orthorhombic AgTcO5P (Pna21) / r²SCAN / crystallographic density Dx: 5.25 g/cm^3 / cohesive energy (E_coh): 4.98 eV/atom
NaBa(BH4)2 (R-3m) / r²SCAN / crystallographic density Dx: 2.50 g/cm^3 / cohesive energy (E_coh): 3.23 eV/atom / density of states at the Fermi level: 0.17 per eV per atom
tetragonal Ni2Mg3Lu12 (I4/mmm) / r²SCAN / crystallographic density Dx: 8.77 g/cm^3 / formation energy with respect to competing phases: 41 meV per atom / cohesive energy (E_coh): 4.00 eV/atom / density of states at the Fermi level: 0.78 per eV per atom
rhombohedral TcSr2CsO6 (R3) / r²SCAN / crystallographic density Dx: 5.29 g/cm^3 / formation energy with respect to competing phases: 76 meV per atom / cohesive energy (E_coh): 4.99 eV/atom
cubic AlLiSi (F-43m), +1% biaxial strain parallel to (110) / GGA-PBEsol / crystallographic density Dx: 1.961 g/cm^3 / ⟨dNN⟩: 2.566 Å / shortest center-to-vertex distance in the Li coordination polyhedron: 2.569 Å / distance from Li to its farthest first-shell neighbor: 2.579 Å / (110) out-of-plane strain: -0.414 %
BiSe2 (C2/m) / r²SCAN+rVV10 / crystallographic density Dx: 7.30 g/cm^3 / formation energy with respect to competing phases: 15 meV per atom / cohesive energy (E_coh): 3.00 eV/atom
tetragonal CrCd4Te5 (I-4) / GGA-PBE / crystallographic density Dx: 5.41 g/cm^3 / formation energy with respect to competing phases: 97 meV per atom / cohesive energy (E_coh): 2.23 eV/atom / density of states at the Fermi level: 0.46 per eV per atom
D022 vanadium trialuminide / r²SCAN / crystallographic density Dx: 3.79 g/cm^3 / formation energy with respect to competing phases: -109 meV per atom / cohesive energy (E_coh): 4.20 eV/atom / density of states at the Fermi level: 0.17 per eV per atom
hydrophilite (calcium chloride) / r²SCAN+rVV10 / crystallographic density Dx: 2.24 g/cm^3 / formation energy with respect to competing phases: 10 meV per atom / cohesive energy (E_coh): 4.41 eV/atom [experimental value: density 2.15 g/cm³ (hydrophilite), cohesive energy 4.17 eV per atom (heats of formation)]
trigonal ordered Ga0.5Al0.5Cl3 (P312) / r²SCAN+rVV10 / crystallographic density Dx: 2.84 g/cm^3 / formation energy with respect to competing phases: 3 meV per atom / cohesive energy (E_coh): 3.42 eV/atom
V4Os2BeAl (Pm) / r²SCAN / crystallographic density Dx: 10.04 g/cm^3 / formation energy with respect to competing phases: 79 meV per atom / cohesive energy (E_coh): 5.66 eV/atom / density of states at the Fermi level: 0.45 per eV per atom
triclinic RuFeO3F2 (P-1) / r²SCAN / crystallographic density Dx: 5.26 g/cm^3 / formation energy with respect to competing phases: 67 meV per atom / cohesive energy (E_coh): 4.69 eV/atom